{"formula": "ZrW2O8", "sg": "P213", "xc": "r2SCAN+rVV10", "unit cell volume (44 atoms) [Å³]": 774.8}
{"formula": "YPdPt4Al2", "sg": "I4/mmm", "xc": "r²SCAN", "unit cell volume [Å³]": 252.3, "number of formula units Z": 2}
{"formula": "alpha-Na3AlF6", "xc": "r2SCAN+rVV10", "unit cell volume [Å³]": 226.8, "number of formula units Z": 2}
{"formula": "CuAl3", "sg": "Pm-3m", "xc": "EAM (force field)", "unit cell volume [Å³]": 62.25, "number of formula units Z": 1}
{"formula": "SnGe", "sg": "Iba2", "xc": "PET-OMAD-S (machine-learned potential)", "unit cell volume [Å³]": 414.3, "number of formula units Z": 8}
{"formula": "rutile-type CaBr2", "xc": "r2SCAN+rVV10", "unit cell volume [Å³]": 198.1, "number of atoms in the cell": 6}
{"formula": "Ca3Y5S8", "sg": "R-3m", "xc": "r²SCAN", "unit cell volume (hexagonal axes, 48 atoms) [Å³]": 1038, "volume per atom [Å³]": 21.63}
{"formula": "GdTi3Ni3Sn4", "sg": "R3m", "xc": "r²SCAN", "unit cell volume (hexagonal axes, 33 atoms) [Å³]": 648.1}
{"formula": "SnSiO4", "sg": "P63", "xc": "MACE-MPA-0 (machine-learned potential)", "unit cell volume [Å³]": 237.1, "number of atoms in the cell": 12}
{"formula": "TiW", "sg": "Fd-3m", "xc": "r²SCAN", "unit cell volume [Å³]": 257.9, "number of atoms in the cell": 16, "volume per atom [Å³]": 16.12}
{"formula": "Hf6In2N", "sg": "P-3m1", "xc": "rVV10", "unit cell volume [Å³]": 179.7, "number of formula units Z": 1, "volume per atom [Å³]": 19.96}
{"formula": "Ag7In3", "sg": "C2/m", "xc": "PBEsol", "unit cell volume [Å³]": 360.8, "number of atoms in the cell": 20, "volume per atom [Å³]": 18.04}
{"formula": "Sr4HfGe3O12", "sg": "Im-3m", "xc": "r²SCAN", "unit cell volume (Z = 2) [Å³]": 467.2, "volume per atom [Å³]": 11.68}
{"formula": "C14H14F2N2OZn", "sg": "P-1", "xc": "r2SCAN+D3(BJ)", "unit cell volume (Z = 2) [Å³]": 628.2}
{"formula": "ZrMnIr", "sg": "Imma", "xc": "PET-OMat-S (machine-learned potential)", "unit cell volume [Å³]": 190.9, "number of formula units Z": 4, "volume per atom [Å³]": 15.91}
{"formula": "Ag2As2S3Te3", "sg": "Cm", "xc": "PBE", "unit cell volume [Å³]": 615.6, "number of formula units Z": 2}
{"formula": "Ca2AlTaO6", "sg": "P21/c", "xc": "r²SCAN", "unit cell volume (20 atoms) [Å³]": 221.2, "volume per atom [Å³]": 11.06}
{"formula": "SeO", "sg": "Ama2", "xc": "rev-vdW-DF2", "unit cell volume [Å³]": 139.2, "number of formula units Z": 4}
{"formula": "Pd5Cu3", "sg": "P4/mmm", "xc": "MACE-MPA-0 (machine-learned potential)", "unit cell volume [Å³]": 114.1, "number of atoms in the cell": 8}
{"formula": "Li3Au", "sg": "Fm-3m", "xc": "LDA", "unit cell volume [Å³]": 227.1, "number of formula units Z": 4, "volume per atom [Å³]": 14.19}
{"formula": "Rb2Li2SSe", "sg": "P4mm", "xc": "WC", "unit cell volume [Å³]": 147.6, "number of atoms in the cell": 6}
{"formula": "Hg5SeTe4", "sg": "I4/mmm", "xc": "rev-vdW-DF2", "unit cell volume [Å³]": 565.5, "number of formula units Z": 2, "volume per atom [Å³]": 28.28}
{"formula": "Cu2MgSiTe2S2", "sg": "C2", "xc": "r²SCAN", "unit cell volume (Z = 2) [Å³]": 365.0}
{"formula": "Sc2InGaN4", "sg": "P4mm", "xc": "HSE06", "unit cell volume [Å³]": 90.01, "number of formula units Z": 1, "volume per atom [Å³]": 11.25}
{"formula": "PdCuIn2Sn4", "sg": "P2/m", "xc": "r²SCAN", "unit cell volume (8 atoms) [Å³]": 193.0}
{"formula": "BaMnSb2", "sg": "I4/mmm", "xc": "PBEsol", "unit cell volume [Å³]": 461.6, "number of formula units Z": 4}
{"formula": "Y4PtTeS2", "sg": "P2/m", "xc": "r²SCAN", "unit cell volume [Å³]": 193.2, "number of atoms in the cell": 8}
{"formula": "BaAl2HfO6", "sg": "R-3", "xc": "PBEsol", "unit cell volume (hexagonal axes, Z = 3) [Å³]": 424.5}
{"formula": "WRh3", "sg": "P63/mmc", "xc": "PBEsol", "unit cell volume [Å³]": 110.9, "number of formula units Z": 2, "volume per atom [Å³]": 13.86}
{"formula": "Zr6AlCrO2", "sg": "Amm2", "xc": "HSE12s", "unit cell volume (Z = 2) [Å³]": 334.3, "volume per atom [Å³]": 16.72}
{"formula": "VFeP", "sg": "P63/mmc", "xc": "OFR2", "unit cell volume (Z = 2) [Å³]": 66.55}
{"formula": "LuFeAl", "sg": "Amm2", "xc": "PBE", "unit cell volume (Z = 8) [Å³]": 413.8}